Br₆Cu₂Zr [#147] by an independent-particle absorption spectrum (r²SCAN+rVV10, shifted to HSE06's gap) => optical anisotropy Δn (589 nm) 0.339, RI at 589 nm 2.43, computed energy of the absorption threshold above the fundamental gap 0.22 eV
InI [Pm-3m] by an independent-particle absorption spectrum (r²SCAN+rVV10, shifted to HSE06's gap) => optical anisotropy Δn (589 nm) 0.000, RI at 589 nm 3.21, computed energy of the absorption threshold above the fundamental gap 0.44 eV
Na2O2 [P-62m] by an independent-particle absorption spectrum (r²SCAN+rVV10, shifted to HSE06's gap) => optical anisotropy Δn (589 nm) 0.221, RI at 589 nm 1.54, computed energy of the absorption threshold above the fundamental gap 0.49 eV
B₂BaO₈Sn₄ [#15] by an independent-particle absorption spectrum (r²SCAN, shifted to HSE06's gap) => optical anisotropy Δn (589 nm) 0.069, RI at 589 nm 2.16, computed energy of the absorption threshold above the fundamental gap 1.08 eV
Ba₅Hf₃O₁₅Sb₂ [#12] by an independent-particle absorption spectrum (r²SCAN, shifted to HSE06's gap) => optical anisotropy Δn (589 nm) 0.035, RI at 589 nm 2.13, computed energy of the absorption threshold above the fundamental gap 0.33 eV
B₂S₃ [#188] by an independent-particle absorption spectrum (r²SCAN+rVV10, shifted to HSE06's gap) => optical anisotropy Δn (589 nm) 0.751, RI at 589 nm 2.31, computed energy of the absorption threshold above the fundamental gap 0.00 eV
BaS2 [C2/c] by an independent-particle absorption spectrum (r²SCAN+rVV10, shifted to HSE06's gap) => optical anisotropy Δn (589 nm) 0.418, RI at 589 nm 2.28, computed energy of the absorption threshold above the fundamental gap 0.22 eV
BaSbS3 [P21/c] by an independent-particle absorption spectrum (r²SCAN, shifted to HSE06's gap) => optical anisotropy Δn (589 nm) 0.108, RI at 589 nm 2.46, computed energy of the absorption threshold above the fundamental gap 0.08 eV
ClF₂Si [#2] by an independent-particle absorption spectrum (r²SCAN+rVV10, shifted to HSE06's gap) => optical anisotropy Δn (589 nm) 0.243, RI at 589 nm 1.71, computed energy of the absorption threshold above the fundamental gap 0.20 eV
F₁₀Na₄Sn₃ [#15] by an independent-particle absorption spectrum (r²SCAN, shifted to HSE06's gap) => optical anisotropy Δn (589 nm) 0.065, RI at 589 nm 1.63, computed energy of the absorption threshold above the fundamental gap 0.43 eV
CuGa₅O₁₂Ti₂ [#55] by an independent-particle absorption spectrum (r²SCAN, shifted to HSE06's gap) => optical anisotropy Δn (589 nm) 0.138, RI at 589 nm 2.14, computed energy of the absorption threshold above the fundamental gap 0.78 eV
LiNb₃O₂₀Ti₆ [#35] by an independent-particle absorption spectrum (r²SCAN, shifted to HSE06's gap) => optical anisotropy Δn (589 nm) 0.218, RI at 589 nm 2.48, computed energy of the absorption threshold above the fundamental gap 0.56 eV
LiMgN [Pnma] by an independent-particle absorption spectrum (r²SCAN+rVV10, shifted to HSE06's gap) => optical anisotropy Δn (589 nm) 0.058, RI at 589 nm 2.16, computed energy of the absorption threshold above the fundamental gap 0.14 eV
NaAlSi2C3 [P63/mmc] by an independent-particle absorption spectrum (r²SCAN+rVV10, shifted to HSE06's gap) => optical anisotropy Δn (589 nm) 0.135, RI at 589 nm 2.59, computed energy of the absorption threshold above the fundamental gap 0.73 eV
Br₃OY [#4] by an independent-particle absorption spectrum (r²SCAN+rVV10, shifted to HSE06's gap) => optical anisotropy Δn (589 nm) 0.889, RI at 589 nm 2.31, computed energy of the absorption threshold above the fundamental gap 0.29 eV
BF₅In₂ [#2] by an independent-particle absorption spectrum (r²SCAN, shifted to HSE06's gap) => optical anisotropy Δn (589 nm) 0.133, RI at 589 nm 1.96, computed energy of the absorption threshold above the fundamental gap 0.17 eV
Cl₄NbO₂Ta [#5] by an independent-particle absorption spectrum (r²SCAN+rVV10, shifted to HSE06's gap) => optical anisotropy Δn (589 nm) 0.613, RI at 589 nm 2.40, computed energy of the absorption threshold above the fundamental gap 0.33 eV
CaS₄SiSn [#62] by an independent-particle absorption spectrum (r²SCAN+rVV10, shifted to HSE06's gap) => optical anisotropy Δn (589 nm) 0.037, RI at 589 nm 2.57, computed energy of the absorption threshold above the fundamental gap 0.19 eV
F₉Hg₆TaTe₄ [#156] by an independent-particle absorption spectrum (r²SCAN, shifted to HSE06's gap) => optical anisotropy Δn (589 nm) 0.048, RI at 589 nm 2.48, computed energy of the absorption threshold above the fundamental gap 0.11 eV
As₂CdO₆ [#162] by an independent-particle absorption spectrum (r²SCAN, shifted to HSE06's gap) => optical anisotropy Δn (589 nm) 0.053, RI at 589 nm 1.93, computed energy of the absorption threshold above the fundamental gap 0.49 eV
FK₄NbSe₄ [#215] by an independent-particle absorption spectrum (r²SCAN, shifted to HSE06's gap) => optical anisotropy Δn (589 nm) 0.000, RI at 589 nm 2.16, computed energy of the absorption threshold above the fundamental gap 0.13 eV